Calculated properties

Calculations on Ta3V2Ni (Cmmm, No. 65) with PET-OMat-S (machine-learned potential) yield a cell volume of 184.5 Å³, a number of formula units Z of 2 and a volume per atom of 15.38 Å³.

With PET-OMat-S (machine-learned potential), we obtain for chalcopyrite MgSiP2 a volume of the unit cell (Z = 4) of 338.8 Å³.

Calculations on Hf4Bi7Sb (I-42m, No. 121) with OFR2 yield a conventional cell volume (Z = 2) of 621.2 Å³.

Calculations on In2GaAlO6 (Cm, No. 8) with MACE-MPA-0 (machine-learned potential) yield a volume of the unit cell of 245.2 Å³ and a number of atoms in the cell of 20.

With BLYP, we obtain for Al4NSb3 (Cm, No. 8) a volume of the unit cell of 436.8 Å³ and a number of atoms in the cell of 16.

Calculations on CaZnO2 (P3m1) with SevenNet-l3i5 (machine-learned potential) yield a cell volume of 121.1 Å³, a number of formula units Z of 2 and a volume per atom of 15.14 Å³.

With DFT (PBEsol), we obtain for In2AsSb (Pmc21) a cell volume (8 atoms) of 250.4 Å³.

With r2SCAN meta-GGA, we obtain for LaAl2 (P6_3/mmc, No. 194) a cell volume V (Z = 4) of 270.1 Å³.

With HSE06 hybrid DFT, we obtain for wurtzite-stannite Cu2MgSiSe4 a cell volume (Z = 2) of 356.8 Å³ and a volume per atom of 22.30 Å³.

Calculations on TiV3Mo2C3 (P3m1, No. 156) with MACE-MPA-0 (machine-learned potential) yield a unit cell volume of 106.6 Å³ and a number of atoms in the cell of 9.

With r2SCAN meta-GGA, we obtain for Hf2CSi (Pmmn, No. 59) a cell volume (8 atoms) of 125.3 Å³.

Calculations on CsYHf2Zr2N6 (P-3m1, No. 164) with DFT (PBEsol) yield a volume of the conventional unit cell (12 atoms) of 164.2 Å³ and a volume per atom of 13.68 Å³.

Calculations on ScNbO4 (P-4m2) with r2SCAN meta-GGA yield a unit-cell volume of 63.55 Å³ and a number of atoms in the cell of 6.

With r²SCAN+rVV10, we obtain for W2SnSe4STe (Cm, No. 8) a conventional cell volume (Z = 2) of 427.0 Å³ and a volume per atom of 23.72 Å³.

Calculations on B2 SmRh with HSE06 hybrid DFT yield a volume of the unit cell (Z = 1) of 43.60 Å³.

With r2SCAN meta-GGA, we obtain for Pt2NiCuAl6 (P3m1, No. 156) a cell volume (Z = 1) of 150.5 Å³ and a volume per atom of 15.05 Å³.

With DFT (PBEsol), we obtain for Na2CdSiS4 (I-42m) a unit cell volume of 325.0 Å³ and a number of atoms in the cell of 16.

With r2SCAN meta-GGA, we obtain for Mg4CoSn (Immm, No. 71) a unit cell volume of 493.7 Å³ and a number of atoms in the cell of 24.

Calculations on CsAgTa2O6 (R3m) with r2SCAN meta-GGA yield a cell volume (hexagonal axes) of 401.1 Å³ and a number of atoms in the cell of 30.

Calculations on CaLaAlSi (Amm2, No. 38) with r2SCAN meta-GGA yield a volume of the conventional unit cell of 215.2 Å³ and a number of atoms in the cell of 8.

With r2SCAN meta-GGA, we obtain for W2RhZn (P4/nmm, No. 129) a unit cell volume of 1181 Å³ and a number of atoms in the cell of 80.

With PET-OMat-S (machine-learned potential), we obtain for MnAlBSnO6 (R3, No. 146) a volume of the conventional unit cell (hexagonal axes, Z = 3) of 322.4 Å³ and a volume per atom of 10.75 Å³.

Calculations on Ga2SiSe (I-42d, No. 122) with MACE-MPA-0+D3(BJ) (machine-learned potential) yield a cell volume V (16 atoms) of 364.0 Å³.

With DFT (PBE), we obtain for W3GeSi5 (Cm, No. 8) a cell volume (Z = 2) of 250.9 Å³.